First-principles data

InGa₂Te₂Se (space group Cm), under biaxial strain of +3% in the (001) plane | HSE06+D3(BJ) | calculated band-gap energy: 1.50 eV
ScIn₂N₃ (space group P3m1), (112̄0) slab, 5.2-Å-thick slab | r²SCAN | E_vac − E_VBM: 4.63 eV
Cr₂Pd₉Cu (space group P4/mmm) | r2SCAN + spin-orbit coupling | magnetocrystalline anisotropy constant: -0.35 MJ/m³ | MAE: -0.19 meV per magnetic atom
CuAlTeS (space group Cc) | r²SCAN | largest eigenvalue of κ_lat (r2SCAN, phonon BTE, T = 300 K): 7.98 W/m·K
AlGeS (space group R-3m) | HSE | calculated monolayer bandgap Eg: 1.02 eV
V12MoAu3 (space group Pmmm) | r²SCAN | molybdenum electric field gradient (Vzz): -1.25 ×10²¹ V/m² | EFG asymmetry (Mo): 0.65 | absolute value of the nuclear quadrupole coupling constant of molybdenum: 0.663 MHz | highest nuclear quadrupole resonance frequency of molybdenum: 0.186 MHz
Na2Mn(SO4)2·4H2O (space group P21/c) | r2SCAN+U | u_rms(Na) along a at 298 K: 0.140 Å | root-mean-square displacement of sodium atoms along b at 298 K: 0.135 Å | u_rms of Na along c at 298 K: 0.125 Å | u_rms(Mn) along a at 298 K: 0.114 Å | root-mean-square displacement of manganese atoms along b at 298 K: 0.105 Å | u_rms of Mn along c at 298 K: 0.106 Å
MgZr₂Ag (space group P4/mmm) | r²SCAN | net spin moment: 0.00 μB per atom
AlGeO₃ (space group P3̄1m) | r²SCAN | cell volume per atom: 11.6 Å³/atom
zircon-type LuPO4 (space group I41/amd), at 6 GPa | GGA-PBEsol | lowest ω_opt(Γ) (< 0 if imaginary): 85.65 cm-1 | ε∞ (isotropic average): 3.435 | n∞ (orientational average): 1.853 | ne − no: 0.096 [observed: LuPO4 (I41/amd) at ambient pressure: refractive index = 1.855 (at 589 nm, along c)]
ScNaV2O7 (space group C2) | PET-OMat-S+D3(BJ) (machine-learned potential) (remark: without LO-TO splitting) | highest Γ-point phonon frequency: 905 cm-1
CsNbWO₆ (space group Cc) | r²SCAN (remark: without LO-TO splitting) | highest Γ-point phonon frequency: 967 cm-1
cubic dirubidium hexafluoromanganate | r2SCAN+U | θCW: -1.3 K
Ba₂NF (space group R3m) | r2SCAN shifted to the HSE06 gap | calculated absorption edge offset above Eg: 0.10 eV | direct absorption edge (α = 10 μm⁻¹): 3.01 eV | linear absorption coefficient (direct transitions, 589 nm): 0.00 per μm | photovoltaic efficiency limit of a 0.5 μm film from direct optical transitions: 11.5 %
Ba₄Al₃Ge (space group Pmm2) | r²SCAN | Al–Al nearest-neighbor distance: 2.69 Å | Al–Ge nearest-neighbor distance: 2.71 Å | Ba–Al nearest-neighbor distance: 3.51 Å
Ba3ZnIn4 (space group Pmmn) | r²SCAN | free-carrier plasma frequency: 2.00 eV | vF,rms: 3.39 ×10⁵ m/s | figure of merit ρ0λ: 53.5 ×10⁻¹⁶ Ω m² | ωp,min: 1.06 eV | largest principal value of ωp: 2.91 eV | product of resistivity and electron mean free path along the most favourable axis: 34.9 ×10⁻¹⁶ Ω m²
Te₃SO₁₂ (space group P1̄) | r2SCAN+D4 | K0: 53 GPa
Cd₂HgSeTeS (space group C2) | HSE | calculated band-gap energy: 0.96 eV
W₂Fe₃Si (space group P6₃/mmc) | r²SCAN | Fe–Fe nearest-neighbor distance: 2.32 Å | Fe–Si nearest-neighbor distance: 2.40 Å | W–Si nearest-neighbor distance: 2.78 Å
ZrIrSi (space group Pnma) | PBEsol + spin-orbit coupling | relative increase in electrical resistivity with temperature at 300 K: 0.37 % per K | volume resistivity at 77 K: 14 μΩ·cm | lowest 8 nm nanowire resistivity among the three axes at 300 K: 82 μΩ·cm | current-weighted average electron MFP ⟨ℓ⟩ at 300 K: 2.2 nm | Drude scattering time τ at 300 K: 7.4 fs | κel at 300 K from the Wiedemann–Franz relation: 8.1 W/m·K
MoB₂ (molybdenum diboride) (space group P6₃/mmc) | r²SCAN | color coordinate L*: 73 | CIE 1976 a* coordinate: 4 | b* coordinate in CIELAB colour space: 1 | metric chroma C*ab: 4
MgGa2Se2S2 (space group R-3m), at 600 K | r2SCAN+rVV10 | κ-weighted median phonon group velocity for transport along the most conductive direction: 2.0 km/s | τ_median of heat carriers along the axis of largest κ: 13 ps
K₃Co₂F₇ (space group C2) | r2SCAN+U | cell volume per atom: 14.6 Å³/atom
Ag₂CdSiSeS₃ (space group Cm) | r²SCAN | density: 4.79 g cm⁻³ | energy relative to the most stable decomposition products: 25 meV/atom | E_coh: 3.39 eV/atom
CuAl₇ (space group Fm3̄m) | r²SCAN | electronic density of states near the Fermi level (within about 0.2 eV): 0.285 states/eV per atom
La₂PdGa₂ (space group C2/m) | r²SCAN | formation energy from the elements: -0.78 eV/atom
Fm-3m TaC(100) on Fd-3m Si(100) | r2SCAN+rVV10 with HSE06 band edges (remark: this method failed a lab check: a barrier's change between two metals on one substrate) | electron injection barrier: 0.770 eV | hole injection barrier: 0.346 eV
ScTi₅N₆ (space group C2/m), (101̄) slab | r2SCAN+rVV10 | E_vac − EF: 2.64 eV
LuGG garnet | r²SCAN | pressure derivative of the band gap: 34.1 meV/GPa | calculated change in band gap per unit volumetric strain: -6.22 eV | calculated derivative of the smallest direct gap with respect to ln V: -6.22 eV | bulk modulus −V(∂P/∂V): 183 GPa
ErFeB₄ (space group Pbam) | r²SCAN (remark: 4f levels left out) | calculated band-gap energy: 0.00 eV
AgCd₂TeO₆ (space group P1) | r2SCAN shifted to the HSE06 gap | n∞: 2.32 | electronic contribution to the dielectric constant: 5.38 | zero-frequency electronic birefringence Δn(0): 0.409 | double refraction for 589 nm light: 0.442 | direct absorption edge (α = 1 μm⁻¹): 1.97 eV
BaPtNpO6 (space group P312) | r²SCAN | cell volume per atom: 16.4 Å³/atom